Al3AuNb2 (space group P6_3/mmc, No. 194) by r2SCAN meta-GGA → cell volume V 191.8 Å³, number of atoms in the cell 12, volume per atom 15.98 Å³
PtCo5Al2 (space group R-3m) by GGA-PBE → cell volume V (hexagonal axes, Z = 3) 291.7 Å³
Ag3Sn (space group I4/mmm, No. 139) by GGA-PBEsol → cell volume V (8 atoms) 145.6 Å³
tetragonal CHN by HSE06+D3 → cell volume V 83.23 Å³, number of atoms in the cell 6, volume per atom 13.87 Å³
O6Si2Sn (space group C2, No. 5) by r2SCAN+D3(BJ) → cell volume V (18 atoms) 246.0 Å³
FeNiO8P2 (space group P2_1/m, No. 11) by r2SCAN+U → cell volume V (24 atoms) 263.3 Å³, volume per atom 10.97 Å³
Rb4GaBr5 (space group I4) by PET-OMat-S (machine-learned potential) → cell volume V (Z = 2) 828.3 Å³, volume per atom 41.41 Å³
TiFe2B2 (space group Pmm2) by r2SCAN meta-GGA → cell volume V 198.8 Å³, number of formula units Z 4, volume per atom 9.940 Å³
La2Co2In (space group Immm) by r2SCAN meta-GGA → cell volume V 231.3 Å³, number of atoms in the cell 10, volume per atom 23.13 Å³
CdN2RbY (space group Ima2, No. 46) by PET-MAD-S 1.6 (machine-learned potential) → cell volume V 980.7 Å³, number of atoms in the cell 40
KC2S2 (space group I4/mmm) by DFT-LDA → cell volume V (20 atoms) 427.2 Å³
CdO8SrW2 (space group I-4, No. 82) by r2SCAN meta-GGA → cell volume V (Z = 2) 326.9 Å³, volume per atom 13.62 Å³
Bi2IrZr6 (space group P-62m, No. 189) by r2SCAN meta-GGA → cell volume V (9 atoms) 203.7 Å³
Nb3V5 (space group P4/mmm, No. 123) by GGA-PBEsol → cell volume V 117.5 Å³, number of formula units Z 1, volume per atom 14.69 Å³
AlGaCO (space group Pmm2) by SCAN+rVV10 → cell volume V 46.21 Å³, number of formula units Z 1
Cs2NpPb2S6 (space group C2/m, No. 12) by r2SCAN+rVV10 → cell volume V 713.0 Å³, number of formula units Z 2
BiNa3Se3 (space group P2_13, No. 198) by GGA-PBE → cell volume V 736.5 Å³, number of formula units Z 4
AuI4NaO12 (space group P1, No. 1) by GGA-PBE → cell volume V (18 atoms) 308.2 Å³
N2Pa (space group Fm-3m, No. 225) by r2SCAN meta-GGA → cell volume V 159.8 Å³, number of formula units Z 4
LiNaO (space group F-43m, No. 216) by GGA-PBEsol → cell volume V 137.1 Å³, number of atoms in the cell 12, volume per atom 11.42 Å³
GeSi7Zr8 (space group Cm, No. 8) by r2SCAN meta-GGA → cell volume V (32 atoms) 569.6 Å³
FeNiPt5 (space group Imm2, No. 44) by SevenNet-0 (machine-learned potential) → cell volume V 200.8 Å³, number of formula units Z 2
GaIn3O6 (space group R3, No. 146) by PET-OMAD-S (machine-learned potential) → cell volume V (hexagonal axes) 358.1 Å³, number of formula units Z 3
cubic RuSe2 by r2SCAN meta-GGA → cell volume V 213.5 Å³, number of atoms in the cell 12